First-principles data

Cs4IrO4 (space group C2/m) was studied in GGA-PBEsol, where its volume of the unit cell equals 429.2 Å³ and its number of formula units Z equals 2. TaNbPd2 (space group #123) was studied in r²SCAN, where its volume of the unit cell (4 atoms) equals 64.30 Å³. Within RPBE, L21 Ru2MnGa is found to have a volume of the unit cell of 219.2 Å³, a number of formula units Z of 4 and a volume per atom of 13.70 Å³. Within GFN1-xTB (tight binding), SnSi3 (space group #8) is found to have a volume of the unit cell (16 atoms) of 385.5 Å³. Within GGA-PBE, Ag2H2OS (space group Pm) is found to have a volume of the unit cell of 93.29 Å³, a number of formula units Z of 1 and a volume per atom of 15.55 Å³. Within MACE-MPA-0 (machine-learned potential), Ni2In2SnSb (space group #115) is found to have a volume of the unit cell (Z = 1) of 123.4 Å³ and a volume per atom of 20.57 Å³. Zr2PdSi2 (space group #71) was studied in r²SCAN, where its volume of the unit cell (Z = 2) equals 169.9 Å³. HfTiNb2Ge2 (space group #107) was studied in r²SCAN, where its volume of the unit cell equals 211.6 Å³, its number of formula units Z equals 2 and its volume per atom equals 17.64 Å³. Within r²SCAN, Zn14InGa3O20 (space group #6) is found to have a volume of the unit cell of 439.3 Å³, a number of formula units Z of 1 and a volume per atom of 11.56 Å³. Mn2FeAl (space group #123) was studied in GGA-PBEsol, where its volume of the unit cell (Z = 1) equals 46.24 Å³. Within MEAM (force field), TiN (space group F-43m) is found to have a volume of the unit cell of 72.11 Å³ and a number of formula units Z of 4. Within r2SCAN+rVV10, Na2ThF6 (space group #150) is found to have a volume of the unit cell (Z = 1) of 115.0 Å³. Cu2TcBr6 (space group #14) was studied in r²SCAN, where its volume of the unit cell (Z = 2) equals 461.3 Å³. Zr6PtAg (space group #200) was studied in LDA, where its volume of the unit cell equals 156.5 Å³ and its number of atoms in the cell equals 8. Co2TeO6 (space group #136) was studied in r2SCAN+rVV10, where its volume of the unit cell equals 170.6 Å³ and its number of formula units Z equals 2. BeZn3SeTe3 (space group Pmm2) was studied in r²SCAN, where its volume of the unit cell (8 atoms) equals 203.8 Å³.